## orthorhombic Ba2GaPd4Sn [Pmm2]
r²SCAN results
unit cell volume (Z = 1): 198.4 Å³
volume per atom: 24.80 Å³

## hexagonal AgClInP [P-6m2]
GGA-PBE results
unit cell volume: 106.1 Å³
number of atoms in the cell: 4

## trigonal HgSe2Te2Zn3 [P3m1]
GGA-PBE results
unit-cell volume (8 atoms): 225.7 Å³

## Ca4CuO5 [I4/m]
r²SCAN results
unit-cell volume: 259.8 Å³
number of formula units Z: 2
volume per atom: 12.99 Å³

## CsTaS3 [P63mc]
r²SCAN results
unit cell volume (10 atoms): 287.7 Å³

## rhombohedral InGaZnO4 (IGZO) [R3m]
SevenNet-l3i5+D3(BJ) (machine-learned potential) results
conventional cell volume (hexagonal axes, 21 atoms): 250.8 Å³

## tetragonal Ir4RhTa5 [P4/mmm]
r²SCAN results
unit cell volume: 157.9 Å³
number of formula units Z: 1

## rhombohedral CaPt3SrZn [R3m]
rMS-RPBEl results
unit cell volume (hexagonal axes, 18 atoms): 346.7 Å³
volume per atom: 19.26 Å³